Simulation summary

* KLi2SiF8 in P-1: DFT-r2SCAN absolute energy difference between the majority- and minority-spin VBMs 0.00 eV